First-principles data

r²SCAN predicts that Mg2Mn3Ga (R-3m) has a unit cell volume (hexagonal axes, 18 atoms) of 307.8 Å³ and a volume per atom of 17.10 Å³.
r²SCAN+rVV10 predicts that TiSnS2 (P3m1) has a unit cell volume of 82.48 Å³ and a number of atoms in the cell of 4.
r²SCAN predicts that Ir2CuB (Cmcm) has a unit cell volume (16 atoms) of 188.8 Å³.
MACE-MPA-0 (machine-learned potential) predicts that Rh2AgAuP4O16 (C2/m) has a unit cell volume of 631.4 Å³ and a number of formula units Z of 2.
HSE predicts that PbHfN2 (P4/nmm) has a unit cell volume of 127.6 Å³, a number of atoms in the cell of 8 and a volume per atom of 15.94 Å³.
HSE gives cuprous aluminum tetrachloride (CuAlCl4) (P-42c) a unit cell volume of 319.9 Å³ and a number of formula units Z of 2.
GGA-PBEsol predicts that GeSb2Te4 (I-4m2) has a unit cell volume (14 atoms) of 426.8 Å³.
HSEsol predicts that SrMg2Bi2 (P-3m1) has a unit cell volume of 155.9 Å³ and a number of atoms in the cell of 5.
r²SCAN gives TaTiP2 (Pc) a unit cell volume of 125.2 Å³, a number of atoms in the cell of 8 and a volume per atom of 15.66 Å³.
r²SCAN gives MgZn2O3 (P-3m1) a unit cell volume (6 atoms) of 57.61 Å³.
GGA-PBEsol predicts that BaSb2AlGaO7 (R3) has a unit cell volume (hexagonal axes, Z = 3) of 629.2 Å³.
GGA-PBE gives PrTiO2S (P4/mmm) (remark: not the ground state) a unit cell volume of 75.79 Å³ and a number of atoms in the cell of 5.
GGA-PBEsol gives KHgAs (P6_3/mmc) a unit cell volume of 177.0 Å³ and a number of formula units Z of 2.
r²SCAN predicts that LaZn3O4 (Pm-3n) has a unit cell volume (16 atoms) of 201.5 Å³ and a volume per atom of 12.59 Å³.
r²SCAN+rVV10 predicts that yellow-phase rubidium tin iodide has a unit cell volume of 825.0 Å³ and a number of formula units Z of 4.
SevenNet-0 (machine-learned potential) gives NiZnGa (P42/mmc) a unit cell volume of 91.21 Å³ and a number of atoms in the cell of 6.
HSE12s predicts that Zr3In (P6_3/mmc) has a unit cell volume of 180.0 Å³ and a number of formula units Z of 2.
PET-OMAD-S (machine-learned potential) gives Pb2CdSe3 (Immm) a unit cell volume of 315.8 Å³ and a number of formula units Z of 2.
r²SCAN+D3(BJ) gives B2BrI5 (Pm) a unit cell volume (8 atoms) of 305.0 Å³.
r²SCAN gives Pt2AuTe3 (P-3m1) a unit cell volume of 284.5 Å³ and a number of atoms in the cell of 12.
GGA-PBEsol predicts that Au2CuAlTe4 (P1) has a unit cell volume (16 atoms) of 451.6 Å³.
r²SCAN predicts that FeCo6In3 (P2_1/m) has a unit cell volume (20 atoms) of 273.0 Å³ and a volume per atom of 13.65 Å³.
GGA-PBEsol predicts that BaSrTi2O6 (I4mm) has a unit cell volume of 245.7 Å³, a number of atoms in the cell of 20 and a volume per atom of 12.29 Å³.
GGA-PBEsol predicts that Co4NiAl3 (P4mm) has a unit cell volume of 92.67 Å³ and a number of atoms in the cell of 8.
HSE predicts that NiRuAl2 (I-4m2) has a unit cell volume (8 atoms) of 102.2 Å³.
r²SCAN gives AgPa3O2N4 (R-3m) a unit cell volume (hexagonal axes) of 446.7 Å³ and a number of atoms in the cell of 30.
r²SCAN gives Ti2NbZn (I4/mmm) a unit cell volume (Z = 2) of 131.3 Å³.
r²SCAN+rVV10 gives FeTc2O8 (C2/m) a unit cell volume of 312.0 Å³ and a number of atoms in the cell of 22.
r²SCAN+U gives MnPaSi2O8 (I-4m2) a unit cell volume of 273.6 Å³ and a number of atoms in the cell of 24.
r²SCAN gives B20 PtAl (P213) a unit cell volume (8 atoms) of 116.1 Å³ and a volume per atom of 14.51 Å³.
HSE gives Sr4Li4Cu3AgO8 (Pm) a unit cell volume (20 atoms) of 289.8 Å³.
rev-vdW-DF2 gives Pt3S4TeSe (Cm) a unit cell volume of 378.5 Å³, a number of formula units Z of 2 and a volume per atom of 21.03 Å³.